First-principles data

Crystal, Symmetry, Case, Functional, Remark, Result
Ba2YAlS5, Cmc21, -, r2SCAN+rVV10 and r2SCAN, -, largest clamped film e31f 0.30 C/m²; largest harvesting figure 0.94 GPa
rutile tin(IV) oxide, -, oxygen–tin divacancy (V_O–V_Sn), HSE06, v_O–v_Sn can rearrange into a lower defect, net spin moment (charge -1) 1 μB; net spin moment (charge -2) 0 μB
hexagonal AlGaRh2Hf2, "P-6m2, No. 187", -, WC, -, calculated band gap 0.00 eV
orthorhombic Al5Y3, "Cmcm, No. 63", -, r2SCAN, -, mean Bader basin volume (Y) 17.2 Å³; mean Bader basin volume (Al) 25.0 Å³